Calculated properties

Calculations on ordered In<sub>0.25</sub>Ga<sub>0.75</sub>As (P-43m) with SG4 yield a conventional cell volume of 191.0 Å³ and a number of atoms in the cell of 8.
Calculations on InBSb<sub>2</sub> (P3m1) with r²SCAN+SOC yield a conventional cell volume of 104.0 Å³ and a number of atoms in the cell of 4.
Calculations on CuIr<sub>4</sub>Ba<sub>2</sub>Sb<sub>3</sub> (P-4m2) with GGA-PBEsol yield a conventional cell volume of 214.2 Å³ and a number of formula units Z of 1.
With r²SCAN+U+rVV10, we obtain for MnTlNaBr<sub>4</sub> (P2<sub>1</sub>/m) a conventional cell volume (Z = 2) of 432.6 Å³ and a volume per atom of 30.90 Å³.
With LDA, we obtain for Na<sub>3</sub>P (trisodium phosphide) (P6/mmm) a conventional cell volume of 115.6 Å³ and a number of formula units Z of 1.
With r²SCAN, we obtain for CuNiLa<sub>2</sub> (Amm2) a conventional cell volume of 192.6 Å³ and a number of formula units Z of 2.
Calculations on Cu<sub>2</sub>HfK<sub>2</sub>S<sub>4</sub> (C2/m) with PET-OMat-S (machine-learned potential) yield a conventional cell volume (Z = 2) of 375.2 Å³ and a volume per atom of 20.85 Å³.
With PET-OMat-S (machine-learned potential), we obtain for BaNiF4 (Cmc21) a conventional cell volume (Z = 4) of 367.9 Å³.
With r²SCAN+U, we obtain for Ti3O4 (C2/m) a conventional cell volume (Z = 4) of 306.0 Å³.
Calculations on LaY5Sn3N2 (Imm2) with r²SCAN yield a conventional cell volume (22 atoms) of 567.1 Å³.
With r²SCAN, we obtain for SnCu<sub>3</sub>Pt<sub>4</sub> (I4/mmm) a conventional cell volume (16 atoms) of 230.5 Å³.
With r²SCAN, we obtain for Ca<sub>2</sub>MgS<sub>3</sub> (Immm) a conventional cell volume (12 atoms) of 256.1 Å³.